Calculated properties

Ag2MnN2 (P-3m1) by r2SCAN → unit-cell volume (5 atoms) 59.40 Å³
Sr3Au4Bi4 (Immm) by r²SCAN+rVV10 → unit-cell volume 638.7 Å³, number of atoms in the cell 22
MgZnO2 (P3m1) by PET-OMat-S (machine-learned potential) → unit-cell volume (12 atoms) 148.0 Å³, volume per atom 12.33 Å³
Fe3AlGe (Pm-3m) by PBEsol → unit-cell volume 77.92 Å³, number of formula units Z 1
B2 ScMg (Pm-3m) by PET-OMat-S (machine-learned potential) → unit-cell volume 46.53 Å³, number of atoms in the cell 2
Co5Al6 (Immm) by PBEsol → unit-cell volume (22 atoms) 266.3 Å³, volume per atom 12.11 Å³
NbAsO5 (Pnma) by PBE → unit-cell volume (28 atoms) 455.7 Å³
BaTiSi3O9 (P-6c2) by r²SCAN+D4 → unit-cell volume (28 atoms) 373.0 Å³
Na2CaCdSb2 (Pmc2_1) by r2SCAN → unit-cell volume (Z = 2) 335.5 Å³
Si3C2Ge (C2) by PBEsol → unit-cell volume 318.2 Å³, number of formula units Z 4
Sr2PdCuN (P4/mmm) by PBEsol → unit-cell volume (5 atoms) 100.5 Å³, volume per atom 20.11 Å³
VWO5 (Pm) by MACE-MPA-0 (machine-learned potential) → unit-cell volume (7 atoms) 93.48 Å³
chromium(III) arsenate (Cmcm) by r2SCAN (remark: not the ground state) → unit-cell volume (24 atoms) 267.5 Å³
MnCo3Al4 (P4/mmm) by r2SCAN → unit-cell volume (8 atoms) 95.92 Å³
Ga2AlB2Sb5 (R3m) by r2SCAN → unit-cell volume (hexagonal axes) 736.1 Å³, number of formula units Z 3, volume per atom 24.54 Å³
RuCuAl4 (P4/mcc) by rev-vdW-DF2 → unit-cell volume (12 atoms) 188.2 Å³